Computed values

crystal; space group; theory; formation energy [eV/atom]
C30H28Co2N6O10; P-1; r²SCAN+rVV10; -0.33
Hf2Rh4Pd2B; I4/mmm; DFT (r2SCAN); -0.87